Computed values

Within r2SCAN meta-GGA, Sc4W2Al3C3 (C2/c) is found to have a nearest neighbours (W–C) of 2.08 Å, a nearest neighbours (Sc–C) of 2.27 Å and a nearest neighbours (Al–Al) of 2.68 Å.

PtAgBi2 (P-3m1) was studied in r2SCAN+rVV10, where its nearest neighbours (Pt–Ag) equals 2.83 Å and its nearest neighbours (Pt–Bi) equals 2.84 Å.

Within r2SCAN meta-GGA, Cs4Pb9 (P2_1/c) is found to have a nearest neighbours (Pb–Pb) of 3.09 Å and a nearest neighbours (Cs–Pb) of 3.88 Å.

Within r2SCAN+rVV10, C16H18ClNO2 (P2_1) is found to have a nearest neighbours (H–N) of 1.04 Å, a nearest neighbours (C–H) of 1.08 Å, a nearest neighbours (C–O) of 1.25 Å, a nearest neighbours (C–C) of 1.39 Å and a nearest neighbours (C–Cl) of 1.74 Å.